Task: estimate the r²SCAN+rVV10 result for SrAgBr6 (strontium silver bromide) (P-1).
Answer: net magnetic moment μ 0.0 μB per atom

Q: What does DFT-PBEsol give for Ti6Si2B (P-62m)?
A: The net magnetic moment μ is 0.0 μB per atom.

Task: estimate the DFT-r2SCAN result for NaPmO2 (sodium promethium oxide) (R-3m) (remark: 4f moments left out).
Answer: net magnetic moment μ 0.0 μB per atom

Task: estimate the DFT-r2SCAN result for intermetallic TaNb2TiCo8 (P3m1) (remark: doubtful).
Answer: net magnetic moment μ 1.0 μB per atom